- ReNi7 (space group Fm-3m, No. 225): GGA-PBEsol (remark: doubtful) magnetic moment 1.94 μB per formula unit
- Ta10CoIr (space group C2/m, No. 12): LDA+SOC net moment 0.42 μB/formula unit